DFT results

beta-BaB₂O₄ was studied in DFT-r2SCAN, where its vib. entropy (50 K) equals 16.1 J/(mol K), its vib. entropy (100 K) equals 45.5 J/(mol K), its vib. entropy (200 K) equals 93.8 J/(mol K), its vib. entropy (298 K) equals 132.3 J/(mol K), its vib. entropy (600 K) equals 219.8 J/(mol K) and its vib. entropy (1000 K) equals 298.2 J/(mol K). Within DFT-r2SCAN, La2Ir3ZnSb4 in P-4m2 is found to have an energy above hull (E_hull) of 89 meV atom⁻¹, an atomization energy per atom of 4.81 eV atom⁻¹, a DOS at E_F of 0.45 per eV per atom, a γ_band of 10.5 mJ/(mol K²), a ρ_calc of 10.49 g/cc and a formation energy with SOC of -0.708 eV atom⁻¹. Within PBEsol+DMFT, Fe₂CrCSn in No. 123 (uniaxial strain ∥ [001]: +3%, transverse dimensions constant) is found to have a γ of 109.20 mJ/(mol K²). 1T-NbS₂ was studied in PBEsol+DMFT, where its γ equals 5.448 mJ/(mol K²). When NbS2 (2H, P63/mmc) is measured, the Sommerfeld coefficient is 18 mJ/(mol K²) (approximate value). Within DFT-r2SCAN, TaNiZn in P-62m is found to have an energy above hull (E_hull) of 49 meV atom⁻¹, an atomization energy per atom of 4.89 eV atom⁻¹, a DOS at E_F of 0.45 per eV per atom, a γ_band of 3.18 mJ/(mol K²), a ρ_calc of 12.34 g/cc and a formation energy with SOC of -0.191 eV atom⁻¹. LaYCu₁₀ in No. 47 was studied in DFT-r2SCAN, where its energy above hull (E_hull) equals 0.0 meV atom⁻¹, its atomization energy per atom equals 4.08 eV atom⁻¹, its DOS at E_F equals 0.52 per eV per atom, its γ_band equals 14.9 mJ/(mol K²) and its ρ_calc equals 7.95 g/cc. CaFe₂Si₂ in No. 139 was studied in PBEsol+DMFT, where its γ equals 45.310 mJ/(mol K²). Within r2SCAN+rVV10, Na₂TcBr₆ in No. 14 is found to have a heat capacity at constant volume (50 K) of 105.3 J/(mol K), a heat capacity at constant volume (100 K) of 172.8 J/(mol K), a heat capacity at constant volume (200 K) of 208.8 J/(mol K), a heat capacity at constant volume (298 K) of 216.9 J/(mol K), a heat capacity at constant volume (600 K) of 222.3 J/(mol K) and a heat capacity at constant volume (1000 K) of 224.1 J/(mol K). La₂MgRh₃As₄ in No. 115 was studied in DFT-r2SCAN, where its energy above hull (E_hull) equals 74 meV atom⁻¹, its atomization energy per atom equals 4.79 eV atom⁻¹, its DOS at E_F equals 0.37 per eV per atom, its γ_band equals 8.8 mJ/(mol K²) and its ρ_calc equals 7.79 g/cc. Within DFT-r2SCAN, Zr₂ZnGe in No. 11 is found to have an energy above hull (E_hull) of 31 meV atom⁻¹, an atomization energy per atom of 4.85 eV atom⁻¹, a DOS at E_F of 0.57 per eV per atom, a γ_band of 5.32 mJ/(mol K²) and a ρ_calc of 7.05 g/cc. Within DFT-r2SCAN, YCuAuGe2 in I-4m2 is found to have an energy above hull (E_hull) of 50 meV atom⁻¹, an atomization energy per atom of 4.35 eV atom⁻¹, a DOS at E_F of 0.20 per eV per atom, a γ_band of 2.35 mJ/(mol K²), a ρ_calc of 9.03 g/cc and a formation energy with SOC of -0.527 eV atom⁻¹. Within DFT-r2SCAN, BaBiO(BO₃) in No. 62 is found to have a heat capacity at constant volume (50 K) of 36.4 J/(mol K), a heat capacity at constant volume (100 K) of 72.1 J/(mol K), a heat capacity at constant volume (200 K) of 107.8 J/(mol K), a heat capacity at constant volume (298 K) of 127.4 J/(mol K), a heat capacity at constant volume (600 K) of 155.4 J/(mol K) and a heat capacity at constant volume (1000 K) of 166.6 J/(mol K). Within PBEsol+DMFT, Ru₂PtCuAl₂ (010) in No. 65 (film thickness 12.6 Å) is found to have a γ of 14.832 mJ/(mol K²). Pd₂AgGe in No. 123 was studied in PBEsol+DMFT (remark: doubtful: the k-mesh, or the interpolation on it, may be too coarse), where its γ equals 6.892 mJ/(mol K²). Within DFT-r2SCAN, V₂CrPd₆ in No. 69 is found to have an energy above hull (E_hull) of 15 meV atom⁻¹, an atomization energy per atom of 4.41 eV atom⁻¹, a DOS at E_F of 0.67 per eV per atom, a γ_band of 14.13 mJ/(mol K²) and a ρ_calc of 10.02 g/cc. Within DFT-r2SCAN, VMoNi in No. 129 is found to have an energy above hull (E_hull) of 61 meV atom⁻¹, an atomization energy per atom of 5.10 eV atom⁻¹, a DOS at E_F of 0.70 per eV per atom, a γ_band of 4.98 mJ/(mol K²) and a ρ_calc of 8.68 g/cc.